Simulation summary

formula	space group	theory	heat capacity at constant volume (50 K) [J/(mol K)]	heat capacity at constant volume (100 K) [J/(mol K)]	heat capacity at constant volume (200 K) [J/(mol K)]	heat capacity at constant volume (298 K) [J/(mol K)]	heat capacity at constant volume (600 K) [J/(mol K)]	heat capacity at constant volume (1000 K) [J/(mol K)]
MnGeSe3	P21/m	r2SCAN+rVV10	46.0	88.0	113.0	119.0	123.5	124.0